Calculated properties

formula; symmetry; method; result; experimental value
Al₃BN₄; I-42m; r2SCAN; "ρ 3.34 g/cm^3; E_hull (compound itself excluded from the hull) 212 meV per atom; E_coh per atom 5.87 eV per atom"; -
bismuth orthotantalate; P2/c; r2SCAN; "ρ 9.43 g/cm^3; E_coh per atom 6.00 eV per atom"; BiTaO4 (phase not stated): density 9.149 g/cm³ (from XRD lattice parameters)
Ir₃Ta₂Hf₃C; P6₃/mcm; r2SCAN; "ρ 16.86 g/cm^3; E_coh per atom 7.96 eV per atom; Fermi-level density of states 0.73 per eV per atom"; -
Nb6PtAu; Pm-3; r2SCAN; "ρ 11.25 g/cm^3; E_coh per atom 6.26 eV per atom; Fermi-level density of states 1.25 per eV per atom"; -
Hg₃S₂C₂N₂; C2/m; r2SCAN+D4; "ρ 6.06 g/cm^3; E_hull (compound itself excluded from the hull) 343 meV per atom"; -
InNa₃O₃; C2/m; PBE; "ρ 3.42 g/cm^3; E_hull (compound itself excluded from the hull) 110 meV per atom; E_coh per atom 3.48 eV per atom"; -
Rh2PdSn; Fm-3m; PBEsol; "ρ 11.75 g/cm^3; Fermi-level density of states 1.68 per eV per atom"; -
PtCOI₂; P-1; r2SCAN+rVV10; "ρ 5.51 g/cm^3; E_hull (compound itself excluded from the hull) 118 meV per atom; E_coh per atom 4.32 eV per atom"; -
Hg₆NdAs; P4/nmm; r2SCAN; "ρ 10.94 g/cm^3; E_hull (compound itself excluded from the hull) 63 meV per atom; Fermi-level density of states 0.28 per eV per atom"; -
TmNi2Ge2; I4/mmm; r2SCAN; "ρ 9.24 g/cm^3; E_hull (compound itself excluded from the hull) -33 meV per atom; Fermi-level density of states 0.59 per eV per atom"; -
MnZn₂K₃F₉; P4/mmm; r2SCAN+U; "ρ 3.81 g/cm^3; E_hull (compound itself excluded from the hull) 3 meV per atom"; -
CrNbP; Pnma; PBEsol; "ρ 7.37 g/cm^3; Fermi-level density of states 0.91 per eV per atom"; -
cubic cobalt zirconium hexafluoride; Fm-3m; PBE; "ρ 3.25 g/cm^3; E_hull (compound itself excluded from the hull) -32 meV per atom; E_coh per atom 5.26 eV per atom"; -
CsTaB₂O₆; R-3m; r2SCAN; "ρ 5.01 g/cm^3; E_hull (compound itself excluded from the hull) 19 meV per atom; E_coh per atom 6.58 eV per atom"; -
ScHF₄; R3; r2SCAN; "ρ 1.90 g/cm^3; E_coh per atom 5.00 eV per atom"; -
gallium mononitride; -; PBEsol; "ρ 6.120 g/cm^3; mean NN distance 1.945 Å; unit cell dimension a 3.182 Å; unit-cell parameter c 5.184 Å; mean distance between the gallium site and the 4 closest atoms 1.947 Å"; density 6.1 g/cm³ (wurtzite, 300 K), a = 3.19, c = 5.19 Å (hexagonal)